Calculations on amorphous Ge5Se24S71 with r²SCAN+rVV10 (remark: a learned potential made the glass) yield a mean Z*_Ge of 2.35 e, a mean Z*_S of -0.20 e and a mean Z*_Se of 0.09 e. Calculations on amorphous Ge45As17Se38 with r²SCAN+rVV10 (remark: a learned potential made the glass) yield a mean Z*_As of -0.61 e, a mean Z*_Ge of 1.79 e and a mean Z*_Se of -1.86 e.